Simulation summary

Task: estimate the r2SCAN+rVV10 result for C2H5N11O2 [P-1, No. 2].
Answer: average Bader charge of C 1.52 e, average Bader charge of H 0.52 e, average Bader charge of O -0.46 e and average Bader charge of N -0.43 e

Q: What does r2SCAN+rVV10 give for AgBiP2S6 [P-1, No. 2]?
A: The average atomic basin volume of silver from Bader analysis is 20.6 Å³, the average atomic basin volume of bismuth from Bader analysis is 21.8 Å³, the average atomic basin volume of phosphorus from Bader analysis is 10.8 Å³ and the average atomic basin volume of sulfur from Bader analysis is 25.8 Å³.

Task: estimate the r2SCAN with HSE06 band edges result for ZrRh3 on InAlP2(001) (remark: this method failed its lab check).
Answer: barrier height ΦBn 0.99 eV and barrier height ΦBp 1.25 eV

Task: estimate the PBEsol result for SrCuGe2Si [I4mm, No. 107].
Answer: N(E) within ~0.2 eV of EF 0.209 states/eV per atom, intraband plasma frequency ωp (isotropic average) 5.294 eV, intraband plasma energy for polarisation parallel to the basal plane 6.255 eV, c-axis Drude plasma frequency 2.414 eV, direction-averaged ρλ 19.20 10⁻¹⁶ Ω m² and in-plane ρλ product 14.39 10⁻¹⁶ Ω m²

Q: What does r2SCAN give for Pd7Pt4Cu [P-3m1, No. 164]?
A: The calculated bandgap is 0.00 eV.

Task: estimate the r2SCAN+U result for Rb2NaPuO4 [P2/m, No. 10].
Answer: E_above_hull 1 meV/atom and calculated density 6.10 g/cc

Task: estimate the HSE06 result for Sc3GaO6 [R-3, No. 148].
Answer: calculated bandgap 6.27 eV

Q: What does r2SCAN+SOC give for p-type conduction in ordered HgTe0.75Se0.25 [Pmn2_1, No. 31] (remark: The undoped crystal's own electrons and holes change the coefficient by 10 μV/K or more up to 10¹⁹ per cm³ at 300 K, up to 10²⁰ at 600 K and up to 10²⁰ at 900 K, and the second set's often at heavier doping and lower temperature too. Those values, of which some even have their sign reversed, hang on the gap, and on giving electrons and holes the same relaxation time. r2SCAN usually makes a gap too narrow. HSE06 gives these bands no gap)?
A: The thermopower S with 1e+18 carriers/cm³ at room temperature is -55 uV/K, the thermopower S with 1e+19 carriers/cm³ at room temperature is 120 uV/K, the thermopower S with 1e+20 carriers/cm³ at room temperature is 100 uV/K and the thermopower S with 1e+21 carriers/cm³ at room temperature is 22 uV/K.